Computed values

Q: What does r2SCAN give for GaIr2Ca2Ge3 (Cm)?
A: The energy above the ground-state hull is 53 meV per atom, the cohesive energy per atom is 4.75 eV per atom, the density of states at the Fermi level is 0.38 per eV per atom, the γ_bare is 7.12 mJ/(mol K²), the mass density is 8.26 g/cm^3 and the formation energy E_f calculated with spin–orbit coupling (SOC) is -0.634 eV per atom.

Task: estimate the r2SCAN result for CuCo2Sc6 (Immm).
Answer: energy above the ground-state hull 53 meV per atom, cohesive energy per atom 4.32 eV per atom, density of states at the Fermi level 0.98 per eV per atom, γ_bare 20.79 mJ/(mol K²) and mass density 4.37 g/cm^3

Q: What does r2SCAN give for MgGaN (P4/nmm)?
A: The energy above the ground-state hull is 70 meV per atom, the cohesive energy per atom is 3.70 eV per atom, the density of states at the Fermi level is 0.09 per eV per atom, the γ_bare is 0.60 mJ/(mol K²) and the mass density is 4.78 g/cm^3.

Task: estimate the r2SCAN result for Ag4Zn5Al2 (P2/m).
Answer: energy above the ground-state hull 70 meV per atom, cohesive energy per atom 2.34 eV per atom, density of states at the Fermi level 0.22 per eV per atom, γ_bare 5.8 mJ/(mol K²) and mass density 7.72 g/cm^3

Q: What does r2SCAN+rVV10 give for PdHoLaTe3 (P2_1/m) (remark: 4f levels left out)?
A: The energy above the ground-state hull is 0.0 meV per atom, the density of states at the Fermi level is 0.04 per eV per atom, the γ_bare is 0.48 mJ/(mol K²), the mass density is 7.61 g/cm^3 and the formation energy E_f calculated with spin–orbit coupling (SOC) is -1.500 eV per atom.

Q: What does r2SCAN give for Pd4Nb5P4 (I4/m)?
A: The energy above the ground-state hull is 18 meV per atom, the cohesive energy per atom is 5.60 eV per atom, the density of states at the Fermi level is 0.41 per eV per atom, the γ_bare is 12.6 mJ/(mol K²) and the mass density is 8.62 g/cm^3.

Q: What does r2SCAN+rVV10 give for Cu2Ca2Sr (Cmc2_1)?
A: The energy above the ground-state hull is 22 meV per atom, the cohesive energy per atom is 2.97 eV per atom, the density of states at the Fermi level is 0.62 per eV per atom, the γ_bare is 7.35 mJ/(mol K²) and the mass density is 3.35 g/cm^3.

Task: estimate the r2SCAN+U result for Mn2UPuO8 (Cmmm).
Answer: energy above the ground-state hull 105 meV per atom, density of states at the Fermi level 0.18 per eV per atom, γ_bare 5.0 mJ/(mol K²), mass density 7.88 g/cm^3 and DOS at E_F with SOC 0.16 per eV per atom

Task: estimate the r2SCAN result for ZrMg6Ca (P4/mmm).
Answer: energy above the ground-state hull 66 meV per atom, cohesive energy per atom 2.24 eV per atom, density of states at the Fermi level 0.47 per eV per atom, γ_bare 8.80 mJ/(mol K²) and mass density 2.37 g/cm^3

Q: What does r2SCAN give for InPtMg (P-62m)?
A: The energy above the ground-state hull is 42 meV per atom, the cohesive energy per atom is 3.92 eV per atom, the density of states at the Fermi level is 0.32 per eV per atom, the γ_bare is 2.25 mJ/(mol K²), the mass density is 9.72 g/cm^3 and the formation energy E_f calculated with spin–orbit coupling (SOC) is -0.627 eV per atom.

Task: estimate the r2SCAN+rVV10 result for Ag3PbCl8 (Cm).
Answer: energy above the ground-state hull 60 meV per atom, cohesive energy per atom 2.66 eV per atom, density of states at the Fermi level 0.37 per eV per atom, γ_bare 10.6 mJ/(mol K²), mass density 4.48 g/cm^3 and formation energy E_f calculated with spin–orbit coupling (SOC) -0.712 eV per atom

Task: estimate the r2SCAN result for SnAlAg (P-1).
Answer: energy above the ground-state hull 134 meV per atom, cohesive energy per atom 3.14 eV per atom, density of states at the Fermi level 0.36 per eV per atom, γ_bare 2.55 mJ/(mol K²), mass density 6.83 g/cm^3 and formation energy E_f calculated with spin–orbit coupling (SOC) 0.106 eV per atom

Q: What does r2SCAN give for GaCo5Y5 (Cmcm)?
A: The energy above the ground-state hull is 51 meV per atom, the cohesive energy per atom is 4.47 eV per atom, the density of states at the Fermi level is 0.61 per eV per atom, the γ_bare is 15.7 mJ/(mol K²) and the mass density is 6.16 g/cm^3.

Task: estimate the r2SCAN+rVV10 result for CrMn4Te8 (C2/m).
Answer: energy above the ground-state hull 10 meV per atom, cohesive energy per atom 3.34 eV per atom, density of states at the Fermi level 0.34 per eV per atom, γ_bare 10.5 mJ/(mol K²), mass density 6.44 g/cm^3 and formation energy E_f calculated with spin–orbit coupling (SOC) -0.446 eV per atom

Task: estimate the r2SCAN result for Ga2CrV2 (C2/m).
Answer: energy above the ground-state hull 56 meV per atom, cohesive energy per atom 3.89 eV per atom, density of states at the Fermi level 0.42 per eV per atom, γ_bare 4.90 mJ/(mol K²) and mass density 6.90 g/cm^3

Q: What does r2SCAN give for FeMnTa2 (P4/mmm)?
A: The energy above the ground-state hull is 33 meV per atom, the cohesive energy per atom is 6.03 eV per atom, the density of states at the Fermi level is 0.61 per eV per atom, the γ_bare is 5.80 mJ/(mol K²), the mass density is 13.82 g/cm^3 and the formation energy E_f calculated with spin–orbit coupling (SOC) is -0.093 eV per atom.